1. F-43m ZnTe(110) on P-4m2 InGaSb2(100) [zincblende (110)], fit 3: r²SCAN+rVV10 with dielectric-dependent hybrid r²SCAN band edges (remark: this method missed its lab check) valence band offset ΔE_v (positive if lower in InGaSb2) -0.92 eV, conduction band offset ΔE_c (positive if lower in InGaSb2) 1.33 eV
2. ZnTiS3O12 (space group R3c): r2SCAN average QTAIM atomic volume of Zn 8.7 Å^3, average QTAIM atomic volume of Ti 6.9 Å^3, average QTAIM atomic volume of S 3.4 Å^3, average QTAIM atomic volume of O 15.6 Å^3
3. Ti3Ba4O10 (space group Fmm2): r2SCAN stiffness coefficient c11 227 GPa, stiffness coefficient c12 80.7 GPa, stiffness coefficient c13 6.6 GPa, stiffness coefficient c22 221 GPa, stiffness coefficient c23 78.6 GPa, stiffness coefficient c33 191 GPa
4. InSbTe3 (space group P2_1/m): r2SCAN average volume per atom 34.8 A^3/atom